Computed values

* BaNiO2 (Cmcm): r²SCAN+U (remark: without LO-TO splitting) highest zone-center phonon 600 cm-1
* tetragonal HgAs2 (P41212): r2SCAN density 7.07 g/cm³, cohesive energy 2.03 eV/atom
* orthorhombic PtCo2PdNi4 (Pmmm): PBEsol volume 11.6 Å³/atom
* cubic Ti2C(111) on a trigonal BaMg2As2(0001) substrate: r²SCAN+rVV10 (remark: this method failed a lab check: work of separation) work of separation 2.06 J/m²
* tetragonal AgGa5Se4S4 (P-42m): r2SCAN nearest neighbours (Ga–S) 2.30 Å, nearest neighbours (Ga–Se) 2.37 Å, nearest neighbours (Ag–Se) 2.63 Å
* ZnReO3 (R-3): PBEsol volume 10.3 Å³/atom
* monoclinic Pb3(AsO4)2 (P21/c): r2SCAN distance to the next valence band 0.00 eV
* Ta2Ir2GaSb (I-42d): r2SCAN vibrational free energy (50 K) 29 meV/atom, vibrational free energy (100 K) 26 meV/atom, vibrational free energy (200 K) 7 meV/atom, vibrational free energy (298 K) -23 meV/atom, vibrational free energy (600 K) -158 meV/atom, vibrational free energy (1000 K) -396 meV/atom
* hexagonal SrPtSb (P63/mmc): r²SCAN+rVV10 elastic constant (C11) 148 GPa, elastic constant (C12) 104 GPa, elastic constant (C13) 37.0 GPa, elastic constant (C33) 71.0 GPa, elastic constant (C44) 27.6 GPa
* monoclinic C4H6O6 (P21): r²SCAN+rVV10 theoretical least direct gap 4.76 eV
* In0.4375Al0.125Ga0.4375P–ZnMgSe (Zn fraction 0.625) heterointerface, strained to GaAs (110): HSE06+SOC (remark: this method failed a lab check: barrier for electrons) electron barrier from the first layer into the second -0.123 eV
* monoclinic Sc4SiTe (C2/c): r2SCAN states at Fermi level with spin-orbit coupling 0.54 per eV per atom
* grossular garnet Ca3Al2Si3O12, H interstitial: HSE06 transition level above valence band (+1/-1) 4.72 eV, transition level below conduction band (+1/-1) 2.35 eV
* hexagonal BN, N-site C: r2SCAN transition level above valence band (+1/0) -0.17 eV, transition level above valence band (0/-1) 1.93 eV
* La3Ga3Al2SnO14 (P321), electrons: r²SCAN+SOC Seebeck coefficient at 300 K (doping 1e+18 per cm³) -394 μV/K, Seebeck coefficient at 300 K (doping 1e+19 per cm³) -204 μV/K, Seebeck coefficient at 300 K (doping 1e+20 per cm³) -64 μV/K
* HfSiS (P4/nmm): r2SCAN vibrational free energy (50 K) 45 meV/atom, vibrational free energy (100 K) 44 meV/atom, vibrational free energy (200 K) 32 meV/atom, vibrational free energy (298 K) 10 meV/atom, vibrational free energy (600 K) -95 meV/atom, vibrational free energy (1000 K) -293 meV/atom